Simulation summary

- Mg3Y3Ir2Zn (space group P31m, #157), lanthanum atom occupying an yttrium lattice site, 1 in 9: r2SCAN substitution energy 0.18 eV
- BaAu2O2 (space group Fddd, #70), strontium atom occupying a barium lattice site, 1 in 6: PBEsol substitution energy 0.16 eV
- Hf2VPd2Ni2As4 (space group Pm, #6), zinc atom occupying a palladium lattice site (10-fold site), 1 in 6: vdW-DF2 (remark: doubtful: it includes the strain energy of another functional's geometry) substitution energy 1.09 eV
- Nb6RhAu (space group Pm-3, #200), cadmium atom occupying a gold lattice site, 1 in 4: PBEsol substitution energy 1.06 eV
- chalcopyrite CuBS2, indium atom occupying a copper lattice site, 1 in 10: LDA (remark: doubtful: it includes the strain energy of another functional's geometry) substitution energy 3.48 eV
- In4Ga2PAs5 (space group Pmm2, #25), germanium atom occupying an arsenic lattice site (site 3 of 5), 1 in 10: PBEsol substitution energy 1.05 eV
- SrBeSbH (space group P3m1, #156), bismuth atom occupying an antimony lattice site, 1 in 9: PBEsol substitution energy 0.53 eV
- Ru2NiB2 (space group P4/mbm, #127), aluminum atom occupying a nickel lattice site, 1 in 8: r2SCAN substitution energy -0.38 eV
- TiNb4C4 (space group I4/m, #87), oxygen atom occupying a carbon lattice site, 1 in 16: PBEsol substitution energy -2.19 eV
- Pt3AuSb8 (space group R-3), Sn substituting for Sb (next to 1 Au, 2 Pt and 1 Sb), 1 in 16: MACE-MPA-0 (machine-learned potential) substitution energy -0.02 eV
- Cu3Au-type Mn3Ge, iron atom occupying a manganese lattice site, 1 in 24: PBEsol substitution energy -0.20 eV
- RbAlPH (space group P6_3mc, #186), arsenic atom occupying a phosphorus lattice site, 1 in 18: HSE06 substitution energy 0.05 eV